Calculated properties

We ran r²SCAN on Cu3AlO6 (#206) and found that its volume of the unit cell is 760.0 Å³ and its number of formula units Z is 8.
We ran PBEsol on Y3Bi5O4 (#5) and found that its volume of the unit cell (24 atoms) is 559.8 Å³ and its volume per atom is 23.33 Å³.